optB88-vdW run on tetragonal TiAu₄ (space group I4/m) finished: near-Fermi-level density of states (DOS, window half-width ≈ 0.2 eV) = 0.756 states/eV per atom
PBEsol run on tetragonal YAg₂Ga₂ (space group I4/mmm), pressurized to 2.5 GPa finished: near-Fermi-level density of states (DOS, window half-width ≈ 0.2 eV) = 0.523 states/eV per atom
PBEsol run on orthorhombic NiAg₅ (space group Cmmm), biaxial ε∥ = +1.5%, (001) plane finished: near-Fermi-level density of states (DOS, window half-width ≈ 0.2 eV) = 0.379 states/eV per atom, strain energy Es = 1.751 meV atom⁻¹, mean in-plane stress (negative in compression) = 1.089 GPa
HSE06 run on monoclinic Co₂FeNi₆ (space group C2/m) finished: near-Fermi-level density of states (DOS, window half-width ≈ 0.2 eV) = 0.332 states/eV per atom, spin polarization ratio near the Fermi energy = -32.51 %, largest single-site spin moment (m_max) = 3.420 μB